DFT (r2SCAN) run on LiVPO4 (P4122) finished: unit-cell volume = 259.0 Å³, number of formula units Z = 4, volume per atom = 9.250 Å³
DFT-PBE run on tetragonal CaMgO2 (P4/mmm) finished: unit-cell volume = 48.37 Å³, number of formula units Z = 1